According to r2SCAN+rVV10, C3H6Cl4N3O2P3 [Cmc21, #36] has an energy above hull of 179 meV/atom, a cohesive energy of 4.10 eV/atom and a density of 1.95 g/cm³.
At the r²SCAN level, YScSe3 (yttrium scandium selenide) [Pnma, #62] (for T = 600 K) shows a lattice thermal conductivity (a) of 1.1 W/(m K), a lattice thermal conductivity (b) of 0.94 W/(m K) and a lattice thermal conductivity (c) of 0.89 W/(m K).
According to vdW-DF2, orthorhombic Ta3N5 has a theoretical least direct gap of 1.52 eV.
According to r2SCAN+U, BaMnF4 (barium manganese fluoride) [Cmc21, #36] has a gap slope with pressure of 10.8 meV/GPa, a theoretical gap slope with log volume of -0.58 eV, a theoretical least direct gap slope with log volume of -0.55 eV, a log moment slope with log volume of 0.02 and a hydrostatic bulk modulus of 53.5 GPa.